Crystal; Space group; System; Theory; Remark; Mean electron effective mass [m_e]; experiment
SrPbHgO2Cl2; Cm; -; r²SCAN; -; 0.80; -
ScAgF₄; P4/mmm; -; WC; -; 0.60; -
C₂P₂O₆Te₂; C2/c; P = 6 GPa; HSE06+D3; -; 0.78; -
SrMnSeO₆; P312; -; r²SCAN+U; -; 2.50; -
C₁₅H₁₁Br₂MnN₃; C2/c; -; r²SCAN+rVV10; -; 13.00; -
YHTe; P-6m2; -; r²SCAN; -; 0.59; -
Li₄AgBr₅; P3m1; -; r²SCAN+rVV10; -; 0.61; -
C12H12N4O8P2Zn2; P21/c; -; r²SCAN+rVV10; -; 10.00; -
In₂Ga₂GeO₈; C2/m; -; r²SCAN; -; 0.25; -
KYCdSe₃; Cmcm; -; r²SCAN+rVV10; -; 0.36; -
Ca₃PbTe₄; Pmmm; -; r²SCAN+rVV10; -; 0.17; -
NpSn2Cl8; C2/m; -; r²SCAN+rVV10; -; 12.00; -
Cs₄CuAuP₂; C2/m; -; r²SCAN+rVV10; -; 0.39; -
Ca₃BiP; R-3c; -; r²SCAN+rVV10; -; 0.18; -
AsSBr; P63mc; -; PBEsol+D3(BJ); -; 2.44; -
C10H15As5Cu2FeI2; P-1; -; r²SCAN+rVV10; -; 9.50; -
C₈H₁₂Cl₂N₆O₄; C2/c; -; r²SCAN+rVV10; -; 14.00; -
CsCdIrBr6; P312; -; r²SCAN+rVV10; -; 4.60; -
Sr₃Zr₂O₇; I4/mmm; -; r²SCAN; -; 0.57; -
LiZr2N3; Immm; -; r²SCAN; -; 0.39; -
Fr₂NaHoBr₆; Fm-3m; -; r²SCAN+rVV10; -; 1.60; -
KAlSiO₄; I-4; -; LDA; -; 0.51; -
CdTe; Pnma; -; r²SCAN+rVV10; -; 0.22; CdTe (zincblende, F-43m): electron mass 0.1 m_e
Ca₃SnF₂; Cmcm; -; PBEsol; doubtful: two programs disagree under PBEsol; 0.63; -